First-principles data

hybrid DFT (HSE06) run on monoclinic Sr2LaSbO6 in No. 14, temperature: 300 finished: κL along the highest-κL direction (BTE, HSE06, 300 K) = 2.41 W/m-K, average isotopically pure lattice thermal conductivity at 300 K (BTE, HSE06) = 2.19 W/m-K, four-phonon scattering fraction for heat-carrying phonons at 300 K (BTE, HSE06) = 13.0 %, thermal-conductivity-weighted median phonon mean free path at 300 K from HSE06 BTE calculations = 18.8 nm, 300 K lattice thermal conductivity (LTC) along a from the Peierls–Boltzmann equation using HSE06 = 2.18 W/m-K, HSE06-BTE κl ∥ b at 300 K = 2.12 W/m-K
hybrid DFT (HSE06) run on HfGeO4 in I41/a, temperature: 300 finished: κL along the highest-κL direction (BTE, HSE06, 300 K) = 13.99 W/m-K, average isotopically pure lattice thermal conductivity at 300 K (BTE, HSE06) = 12.69 W/m-K, four-phonon scattering fraction for heat-carrying phonons at 300 K (BTE, HSE06) = 2.0 %, thermal-conductivity-weighted median phonon mean free path at 300 K from HSE06 BTE calculations = 56.0 nm, 300 K lattice thermal conductivity (LTC) along a from the Peierls–Boltzmann equation using HSE06 = 13.99 W/m-K, HSE06-BTE κl ∥ b at 300 K = 13.99 W/m-K